{"compound": "Gd6Pt2Ga", "space_group": "Immm, #71", "method": "PBE+U", "remark": "another spin order may be lower", "total magnetic moment [μB per formula unit]": 44.75}
{"compound": "Li2PdPt", "space_group": "R3m, #160", "method": "r²SCAN", "total magnetic moment [μB per formula unit]": 0.00}
{"compound": "Sr2VSi2O8", "space_group": "P4bm, #100", "method": "PBE+U", "remark": "other calculations of this phase find no net moment", "total magnetic moment [μB per formula unit]": 1.00}
{"compound": "Gd2PdAs2", "space_group": "P63/mmc", "method": "r²SCAN", "remark": "the magnetic order is undecided", "total magnetic moment [μB per formula unit]": 0.00}
{"compound": "cubic perovskite CsCdF3", "space_group": "Pm-3m", "method": "r2SCAN+rVV10", "total magnetic moment [μB per formula unit]": 0.00}
{"compound": "Y2Si3O9", "space_group": "P63/mcm, #193", "method": "r²SCAN", "total magnetic moment [μB per formula unit]": 0.00}
{"compound": "Mg2GeTeBr4", "space_group": "R-3m, #166", "method": "r2SCAN+rVV10", "total magnetic moment [μB per formula unit]": 0.00}
{"compound": "RaIn4Te7", "space_group": "Pc, #7", "method": "r²SCAN", "total magnetic moment [μB per formula unit]": 0.00}
{"compound": "Li2Ni2Ge2O7", "space_group": "Ama2", "method": "PBE+U", "total magnetic moment [μB per formula unit]": 0.00}
{"compound": "SrMn2As2", "space_group": "P-3m1, #164", "method": "GGA-PBE", "remark": "not the ground state", "total magnetic moment [μB per formula unit]": 5.29}
{"compound": "Bi3O2S3", "space_group": "I4/mmm, #139", "method": "r2SCAN+D4", "total magnetic moment [μB per formula unit]": 0.00}
{"compound": "Na2MgGeTe4", "space_group": "I-4", "method": "r²SCAN", "total magnetic moment [μB per formula unit]": 0.00}
{"compound": "CaY2V2O8", "space_group": "P-421m, #113", "method": "r2SCAN+U", "total magnetic moment [μB per formula unit]": 0.00}
{"compound": "GeSi7C8", "space_group": "P-3m1, #164", "method": "r²SCAN", "total magnetic moment [μB per formula unit]": 0.00}
{"compound": "NaLi4Mg4Zn6Al5Te20", "space_group": "I-4, #82", "method": "r²SCAN", "total magnetic moment [μB per formula unit]": 0.00}
{"compound": "Li3NbO4", "space_group": "P-43m, #215", "method": "HSE", "total magnetic moment [μB per formula unit]": 0.00}
{"compound": "ErSH", "space_group": "P-6m2, #187", "method": "PBEsol+SOC", "remark": "other calculations of this phase find no net moment", "total magnetic moment [μB per formula unit]": 2.76}
{"compound": "Fr2UCl6", "space_group": "P-3m1, #164", "method": "r2SCAN+U", "total magnetic moment [μB per formula unit]": 2.00}
{"compound": "Cu2GeS3", "space_group": "Imm2, #44", "method": "HSE", "total magnetic moment [μB per formula unit]": 0.00}
{"compound": "KSr3Ti2Ta2O12", "space_group": "R-3m, #166", "method": "r²SCAN", "total magnetic moment [μB per formula unit]": 0.00}
{"compound": "Fr2KGdBr6", "space_group": "Fm-3m, #225", "method": "r2SCAN+rVV10", "total magnetic moment [μB per formula unit]": 7.0}
{"compound": "Fe2RhAu", "space_group": "I4/mmm", "method": "r²SCAN", "total magnetic moment [μB per formula unit]": 7.17}
{"compound": "LiAuI2", "space_group": "P4222, #93", "method": "r2SCAN+rVV10", "total magnetic moment [μB per formula unit]": 0.00}
{"compound": "Ti2Rh2In", "space_group": "P4/mbm", "method": "r²SCAN", "total magnetic moment [μB per formula unit]": 0.00}